DFT results

CaBaHf₂O₆ [Amm2] by r2SCAN meta-GGA -> unit-cell volume 278.0 Å³, number of formula units Z 2, volume per atom 13.90 Å³
ScHf₅P₆ [C2/m] by r2SCAN meta-GGA -> unit-cell volume (Z = 2) 430.6 Å³
YMgPdSn [F4̄3m] by r2SCAN meta-GGA -> unit-cell volume (Z = 4) 343.0 Å³
barium carbide [C2/c] by PET-OMat-S (machine-learned potential) -> unit-cell volume (Z = 4) 286.3 Å³, volume per atom 23.86 Å³